Simulation summary

With r²SCAN, we obtain for Sr2Mn2BiAs3 in Pmmn a calculated band gap of 0.12 eV.

Calculations on CsSnSiH in P3m1 with HSE yield a calculated band gap of 1.47 eV.

With SCAN, we obtain for Sn5SbAs6 in Cm a calculated band gap of 0.00 eV.

With GW (G₀W₀@PBE), we obtain for 2H-SiC in P63mc a calculated band gap of 3.13 eV. As measured, it has a band gap of 3.3 eV (2H, 298 K, indirect, approximate).